When Co₃Fe₂Pt (P-1, no. 2) is calculated with r2SCAN, the nearest neighbours (Fe–Co) is 2.49 Å and the nearest neighbours (Co–Pt) is 2.51 Å.